DFT results

According to r2SCAN, Sc₂NiAg in P4/mmm has a C_abs/V of a small sphere in water (400–700 nm) of 21 μm²/μm³ and a C_abs/V of a small sphere in water (700–1350 nm) of 11 μm²/μm³. At the PBEsol+DMFT level, HfRh₂Zn in Fm3̄m shows a largest long-lived d-shell local moment in the paramagnetic state of 0.020 μB, an instantaneous d-shell moment (maximum over sites) of 1.157 μB and a quasiparticle mass renormalization of 1.041. According to r²SCAN+rVV10 with HSE06 band edges, Sr on Ag's site in AgAl3As2Te2 in P-4m2 (in the growth that favours it most) has a formation energy in the +1 charge state with the Fermi level at the valence band maximum of 1.31 eV and a formation energy in the 0 charge state with the Fermi level at the valence band maximum of 2.79 eV. According to r²SCAN+rVV10, Fe2TaTe3 in P21/m (at 300 K) (remark: metallic, and in good metals electrons carry most of the heat; the lattice part leaves out scattering by electrons, so may be too high) has a lattice contribution to the thermal conductivity along a within one grain of size 100 nm of 0.79 W/(m·K), a single-grain lattice thermal conductivity κ_l (b axis, 100 nm grain) of 2.7 W/(m·K) and a κ_L ∥ c (within one 100 nm grain) of 1.4 W/(m·K). At the HSE06 level, the (100) surface of Ta2NbO7F in Cmmm (ending in 2 O over Ta2NbO3F, from the bulk band edges) shows a surface EA of 5.14 eV. At the r²SCAN+rVV10 level, monolayer PtTe2 on Bi(01-12) shows an unrelaxed work of adhesion of 0.399 J m⁻² and a WF of the contact of 4.154 eV. At the EAM (force field) level, Ni₂Cu₇ in P3̄1m shows a bulk modulus B of 148 GPa. According to r2SCAN, Ca3La3Sn4 in Amm2 has a log-log slope of magnetic moment versus volume of 2.24 and a bulk modulus under hydrostatic loading of 46.9 GPa.